[MACE-MPA-0 (machine-learned potential)] Sc5Pd4Al (space group P4/mmm) (remark: without LO-TO splitting): top zone-centre optical mode = 248 cm⁻¹
[PET-OMat-S (machine-learned potential)] rhombohedral In4SbAs3Ge4S4 (space group R3m) (remark: without LO-TO splitting): top zone-centre optical mode = 246 cm⁻¹